Calculated properties

tetragonal BaO2 (I4/mmm) by r2SCAN+D4 -> cell volume (Z = 2) 98.76 Å³, volume per atom 16.46 Å³
GaCuOTe (P3m1) by PBE+U -> unit cell volume 76.35 Å³, number of formula units Z 1, volume per atom 19.09 Å³